Computed values

At the r²SCAN level, intermetallic LaFeGa2 in Cmcm shows a main component V_zz of the EFG tensor at La of 9.00 ×10²¹ V/m², a η_Q(La) of 0.36, an unsigned quadrupole coupling constant (QCC) of La of 44.8 MHz, a highest-frequency La NQR line of 9.48 MHz, a main component V_zz of the EFG tensor at Fe of -3.72 ×10²¹ V/m² and a η_Q(Fe) of 0.71.
According to r2SCAN+rVV10 with HSE06 band edges, a SrHg(100)/CaB2O4(101) Schottky contact (remark: this method failed a lab check: a barrier's change between two metals on one substrate) has an n-type Schottky barrier of 1.20 eV and a p-type Schottky barrier of 6.02 eV.
At the HSE level, the SbO5S(100) surface in P-1 (O termination above S, O, 2 O and O, from the bulk band edges) shows an E_vac − E_VBM of 8.9 eV.
At the LDA+U level, AgSc2AlO5 (silver scandium aluminum oxide) in P3m1 shows an average volume per atom of 11 Å³/atom.
According to r²SCAN, FeCs2Se2O6 in R-3m has a largest local spin magnetic moment μ_spin of 3.612 μB.
At the r2SCAN+rVV10 level, Co2Ba4S4I5 in I4/m shows a distance to the convex hull of 0.0 meV atom⁻¹, an E_coh of 4.27 eV per atom, a volumetric mass density of 4.94 g/cm^3 and a formation energy with SOC of -1.695 eV per atom.
According to r2SCAN+rVV10, Rb6RaI8 (rubidium radium iodide) in Fm-3m has a distance to the convex hull of 32 meV atom⁻¹, an E_coh of 2.97 eV per atom, a volumetric mass density of 3.72 g/cm^3 and a formation energy with SOC of -1.735 eV per atom.
According to r²SCAN, Ga3Pb3SbSi2O14 in P321 has a main component V_zz of the EFG tensor at Sb of -3.35 ×10²¹ V/m², a η_Q(Sb) of 0.00, an unsigned quadrupole coupling constant (QCC) of Sb of 44.0 MHz, a highest-frequency Sb NQR line of 13.2 MHz, a main component V_zz of the EFG tensor at Si of -2.25 ×10²¹ V/m² and a η_Q(Si) of 0.00.
At the r²SCAN level, LaPd2Ga3 in P6/mmm shows a ρ_a(300 K) of 19 μΩ·cm and a c-axis resistivity at 300 K of 19 μΩ·cm.
According to GGA-PBEsol, TiTaSi3C5 in Cm (uniaxially strained by -2% along [001]) has an average volume per atom of 11 Å³/atom.
According to vdW-DF2, aluminum monoselenide in R-3m has a lowest optical-branch frequency at the BZ center (negative for an imaginary mode) of 62.06 cm^-1.
According to r²SCAN, intermetallic HfZrPdAg in P4mm has a PDOS(E_F) of hafnium 5d orbitals per eV per atom of Hf of 0.57, a PDOS(E_F) of zirconium 4d orbitals per eV per atom of Zr of 0.69, a PDOS(E_F) of palladium 4d orbitals per eV per atom of Pd of 0.091 and a PDOS(E_F) of silver 4d orbitals per eV per atom of Ag of 0.026.
At the Meep, on r2SCAN with the gap of HSE06 level, ordered PdSe0.5S1.5 in P2_1 shows a WGP ER (λ = 248 nm) of 22.7 dB and a transmittance of the wire-grid polariser at a wavelength of 248 nm of 44 %.
At the r²SCAN level, CuVO4 (copper vanadium oxide) in Imma shows a volumetric mass density of 4.55 g/cm^3, an energy above the convex hull of competing phases of 95 meV atom⁻¹ and an E_coh of 4.96 eV per atom.
According to MACE-MPA-0+D3(BJ) (machine-learned potential), Cs2BaCd2O4 (cesium barium cadmium oxide) in C2/m has a heat of formation of -1.6 eV per atom.
At the r2SCAN+U level, copper(II) tantalate in Imm2 shows a calculated bandgap of 2.0 eV. Experimentally, CuTa2O6 (phase not stated) has a band gap of 2.4 eV (approximate).